First-principles data

Task: estimate the r2SCAN+rVV10 result for ordered Ba₀.₅Ca₀.₅Te (space group C2/m).
Answer: distance to the next valence band 0.00 eV

Q: What does r²SCAN give for CoAl₄ (space group Cmmm)?
A: The formation energy is -0.23 eV per atom.
Experiment gives CoAl4 (phase not stated) a formation enthalpy of -38.5 kcal/mol (298 K).

Q: What does r²SCAN give for CuCdF₄ (space group I4/mcm)?
A: The largest atomic moment is 0.76 μB, the magnetisation is 0.00 T and the lead of parallel spins over the best other order is -2 meV per magnetic atom.

Q: What does r²SCAN give for TbYO₂Te (space group P2₁/m)?
A: The volume is 20.5 Å³ per atom.

Q: What does r²SCAN give for MgF₂ (space group Imma)?
A: The electron mass (along c) is 0.67 m_e, the electron mass (along b) is 0.67 m_e and the electron mass (along a) is 0.70 m_e.

Q: What does HSE give for CoPdSi2 (space group Pmn21) (2 + 2 superlattice)?
A: The volume is 12.9 Å³ per atom.

Q: What does r²SCAN give for Ta on In's site in amorphous InGaZnO4 (mean over sites) (remark: the same calculation in HSE06 failed its lab check; a learned potential made the glass)?
A: The transition level above valence band (+2/0) is 2.08 eV.

Q: What does r²SCAN give for Y₂Ag₂Zn₃ (space group C2/m)?
A: The elastic constant (C46) is -1.7 GPa.

Task: estimate the r2SCAN+rVV10 result for C11H17NO6 (space group P21).
Answer: formation energy -0.41 eV per atom

Q: What does r²SCAN give for Pd₂Ag₅Au₂ (space group P1̄)?
A: The mean Bader charge (Pd) is -0.09 e, the mean Bader charge (Ag) is 0.13 e and the mean Bader charge (Au) is -0.24 e.

Task: estimate the MACE-MPA-0 (machine-learned potential) result for AgPbI₃ (space group Cmcm) (remark: without LO-TO splitting).
Answer: highest zone-center phonon 111 cm⁻¹

Task: estimate the r²SCAN result for Ca₂Ni₄GaGe₃ (space group P4̄m2).
Answer: quadrupole coupling size (Ga) 17.0 MHz and highest NQR line (Ga) 8.50 MHz